First-principles data

rhombohedral TlBS2 (space group R-3m) was studied in r²SCAN, where its electronic permittivity equals 6.66, its ionic permittivity equals 11.8, its refractive index equals 2.58, its birefringence equals 0.141, its reflectance below the gap equals 0.195 and its electronic polarisability equals 13.4 Å³ per formula unit. Within r²SCAN, harmonic, Nd2Zr2O7 (space group Fd-3m) (remark: without LO-TO splitting) is found to have a highest zone-center phonon of 752 cm⁻¹. Within r²SCAN with HSE06 band edges, Tl_Pb in tetragonal lead titanium oxide (in the growth limit that most favours this defect) (remark: further charges may be stable) is found to have a formation energy with Fermi level in mid gap of 0.07 eV. a hexagonal rhenium(0001)/orthorhombic scandium aluminate (100) junction was studied in r²SCAN+rVV10, where its shortest distance across equals 2.09 Å and its interface dipole equals 1.52 eV. trigonal SnZrYC (space group P-3m1) was studied in HSEsol, where its lowest optical phonon at the zone centre (negative if imaginary) equals 59.98 cm⁻¹. NaBrF6 (space group R-3) was studied in r²SCAN, where its electron effective mass equals 9.80 electron masses. trigonal ordered Mg0.5Zn0.5Se0.5S0.5 (space group P3m1) was studied in r²SCANh, where its calculated band gap equals 3.2 eV. Within r²SCAN with HSE06 band edges, F_S in arsenopyrite iron sulfarsenide is found to have a unpaired electrons (charge +1) of 0.00 and a unpaired electrons (charge 0) of 1. rhombohedral In4HgSb4S (space group R3m) was studied in SevenNet-0+D3(BJ) (machine-learned potential), where its lowest optical phonon at the zone centre (negative if imaginary) equals 12.48 cm⁻¹. Within r²SCAN, TiCu5Au6 (space group Immm) is found to have a plasma frequency of 4.10 eV, a rms Fermi velocity of 4.86 ×10⁵ m/s, a resistivity times mean free path of 15.6 ×10⁻¹⁶ Ω m², a lowest plasma frequency of 2.75 eV, a highest plasma frequency of 4.92 eV and a resistivity times mean free path along best axis of 11.6 ×10⁻¹⁶ Ω m². tetragonal Cu3ScLa2Sb4 (space group I-42d) was studied in r²SCAN, where its magnetic moment equals 0.0 μB per atom. tetragonal PtTa (space group P4/mmm) was studied in PBEsol, where its elastic Debye temperature equals 340.4 K. Within PBEsol, rhombohedral Al7As5Sb2 (space group R3m) is found to have a calculated band gap of 0.4 eV. orthorhombic InSr2Si (space group Amm2) was studied in r²SCAN, where its nearest neighbours (In–Si) equals 2.75 Å, its nearest neighbours (Sr–Si) equals 3.37 Å and its nearest neighbours (Sr–In) equals 3.41 Å. Ga5NAs4 (space group I-4m2) was studied in GFN1-xTB (tight binding), where its lowest optical phonon at the zone centre (negative if imaginary) equals 48.79 cm⁻¹. Na3SmMn3O3(AsO4)3 (space group P63/m) was studied in r²SCAN+U, where its field gradient Vzz (Na) equals -1.56 ×10²¹ V/m², its field gradient's asymmetry (Na) equals 0.80, its quadrupole coupling size (Na) equals 3.91 MHz, its highest NQR line (Na) equals 2.15 MHz, its field gradient Vzz (Mn) equals -2.15 ×10²¹ V/m² and its field gradient's asymmetry (Mn) equals 0.99.